Cd6Se4TeS [Cm] by GGA-PBEsol → unit cell volume 686.1 Å³, number of formula units Z 2
NbCr<sub>6</sub>Sn<sub>3</sub>Ge<sub>3</sub> [P3m1] by GGA-PBEsol → unit cell volume 193.2 Å³, number of formula units Z 1